PBEsol on HSE06 bands run on chalcopyrite MgSiP2, CB electrons finished: μ_drift (300 K) = 510 cm²/Vs, weighted mobility μ_w at room temperature = 100 cm²/Vs, diffusivity D (T = 300 K) = 13 cm²/s, momentum relaxation time at room temperature = 100 fs, relative contribution of the acoustic branches to electrical resistivity (nearest 5%) = 20, conductivity effective mass at room temperature = 0.36 m_0